GeTa(PO4)3 (R3c, No. 161)
functional: r²SCAN
remark: signs depend on the cell's orientation
second-order NLO tensor element d33: -2.03 pm/V
second-order NLO tensor element d22: 1.01 pm/V
second-order NLO tensor element d31: 0.84 pm/V

BiHgO3 (R3, No. 146)
functional: HSE06
calculated minimum direct band gap: 2.14 eV